First-principles data

Within Meep, on r²SCAN with the gap of HSE06, LaAgTi<sub>2</sub>O<sub>6</sub> in R32 is found to have an efficiency η of a metalens zone (λ = 532 nm) of 61 %.